We ran r2SCAN with HSE06 band edges on As_In in ordered In0.25Al0.75As (space group #215) and found that its zero-phonon line for electron capture in charge state +1 is 1.13 eV, its lattice relaxation energy for electron capture by the +1 charge state is 0.17 eV, its average vibrational quantum for electron capture by a centre of charge +1 is 30 meV, its Huang–Rhys factor S (lower bound, electron capture, q = +1) is 5.7, its classical barrier for electron capture by multiphonon emission at a center of charge +1 is 1.34 eV and its luminescence band maximum for radiative capture of an electron by the defect with charge +1 is 0.96 eV.
When Sn_In in ordered In0.2Al0.8Sb (space group #44) is calculated with r2SCAN+rVV10 with HSE06 band edges, the ZPL for capture of a valence-band hole (initial charge state 0) is 1.14 eV, the relaxation energy for hole capture in charge state 0 is 0.12 eV, the mean energy of the phonons coupled to hole capture by a centre of charge 0 is 22 meV, the HR factor S, lower limit (h⁺ capture, charge state 0) is 5.5, the classical hole capture barrier (q = 0) is 2.06 eV and the vertical emission energy for radiative hole capture by the 0 state is 1.01 eV.